{"compound": "orthorhombic ordered Cs2AuSb0.5As0.5", "space_group": "Amm2", "method": "r²SCAN+rVV10+SOC", "calculated minimum direct band gap [eV]": 1.239}
{"compound": "KErS2(10-14) covered by BeO(10-10)", "method": "r²SCAN+rVV10 with HSE06 band edges", "remark": "4f levels left out", "valence band lineup (film measured from the substrate) [eV]": -2.32, "conduction band lineup (film measured from the substrate) [eV]": 4.07}
{"compound": "Cs2Zr7CI18", "space_group": "R-3", "method": "r²SCAN+rVV10", "m_e* in the ab plane [m_e]": 4.3, "c-axis electron effective mass [m_e]": 3.7}
{"compound": "(001) monoclinic Fe(TeO3)F surface", "space_group": "P2_1/c", "system": "F-terminated, with FeO beneath", "method": "r²SCAN+U", "energy of occupied surface states above the valence band maximum [eV]": 0.11, "mean tensile surface stress (τ_11 + τ_22)/2 [N/m]": -0.4}
{"compound": "triclinic Na4P4O12·4H2O", "system": "electron transport", "method": "HSE06 + SOC", "thermopower at 600 K for a doping level of 1e+18 cm⁻³ [μV K⁻¹]": -504, "thermopower at 600 K for a doping level of 1e+19 cm⁻³ [μV K⁻¹]": -308, "thermopower at 600 K for a doping level of 1e+20 cm⁻³ [μV K⁻¹]": -131}
{"compound": "V6N", "space_group": "P-31m", "system": "on the lattice of Mn6N", "method": "PBEsol", "lowest zone-center optical phonon frequency (negative if imaginary) [cm^-1]": -172.7}
{"compound": "orthorhombic BaGaON", "space_group": "Pca2_1", "method": "r2SCAN", "unsigned quadrupole coupling constant (QCC) of Ga [MHz]": 21.4, "highest Ga NQR frequency [MHz]": 12.2, "principal component of the electric field gradient at the oxygen site [×10²¹ V/m²]": 3.95, "asymmetry parameter η of the O EFG tensor": 0.49, "unsigned quadrupole coupling constant (QCC) of O [MHz]": 2.45, "highest O NQR frequency [MHz]": 0.703}
{"compound": "La2RhCu", "space_group": "P21/m", "method": "r2SCAN", "g(E_F) [per eV per atom]": 0.74}
{"compound": "hexagonal HfSiC2", "space_group": "P6_3mc", "method": "PET-OMAD-S (machine-learned potential)", "mean atomic volume [Å3/atom]": 13}
{"compound": "(001) orthorhombic CaAu surface", "space_group": "Cmcm", "system": "CaAu-terminated, with CaAu beneath", "method": "r2SCAN", "outward shift δz of outer Ca atoms with respect to mid-slab [Å]": -0.06, "outward shift δz of outer Au atoms with respect to mid-slab [Å]": -0.12}
{"compound": "triclinic Cu2V6O15", "space_group": "P-1", "method": "r²SCAN+U", "remark": "has imaginary modes; without LO-TO splitting", "highest Γ-point phonon frequency [cm^-1]": 995}
{"compound": "monoclinic BaMg2F8", "space_group": "C2/m", "method": "r²SCAN + SOC", "VB spin splitting [meV]": 0.00, "α (VB spin splitting) [eV Å]": 0.00, "conduction-band spin splitting Δ_c [meV]": 0.00, "CB spin-splitting coefficient α [eV Å]": 0.00}